Calculated properties

According to PBEsol, Mo1 Pt7 in No. 139 has an E_f of -0.16 eV atom⁻¹.
At the HSE06 with spin–orbit coupling level, electrons as charge carriers in delafossite LuAgO₂ shows a Seebeck coefficient at room temperature and a carrier concentration of 1e+18 cm⁻³ of -425 μV/K, a Seebeck coefficient at room temperature and a carrier concentration of 1e+19 cm⁻³ of -233 μV/K, a Seebeck coefficient at room temperature and a carrier concentration of 1e+20 cm⁻³ of -81 μV/K and a Seebeck coefficient at room temperature and a carrier concentration of 1e+21 cm⁻³ of -20 μV/K.